First-principles data

1. monoclinic Ba$_{2}$Zn$_{2}$AsPO (space group No. 8): DFT-r2SCAN elastic constant (C46) 5.2 GPa
2. ScFeRh2Sb2 (space group Pmn21): DFT-r2SCAN site moments (Sc) -0.09 μB, site moments (Fe) 3.25 μB
3. Y2CuS4 (space group P21/m): DFT-r2SCAN absorption of a small sphere in water (400 to 700 nm) 8.7 μm²/μm³, absorption of a small sphere in water (700 to 1350 nm) 8.4 μm²/μm³
4. interface between NiSi$_{2}$ and Si (001), with Ti segregated at the interface: r2SCAN with HSE06 band edges (remark: this method failed its lab check) electron barrier 0.33 eV, hole barrier 0.79 eV